DFT results

CuIn2PS2 (No. 119), (100)-oriented surface, terminated by CuIn2PS2 over CuIn2PS2, from the bulk band edges
functional: HSE06
surface ionisation energy: 5.5 eV

TiNb3N4 (No. 221)
functional: r2SCAN
crystallographic density D_x: 7.60 g/cm3
energy above the convex hull of competing phases: 178 meV per atom
cohesive energy of the solid: 6.70 eV per atom
electronic density of states at the Fermi level N(E_F): 0.46 per eV per atom

Bi3AlS6 (No. 160)
functional: r²SCAN+D3(BJ)
formation energy: -0.6 eV per atom

AuZr on a HfO2 substrate
functional: r2SCAN
remark: a learned potential made the glass
metal work function after separation from the dielectric: 3.47 eV
unrelaxed work of adhesion: 3.12 J/m²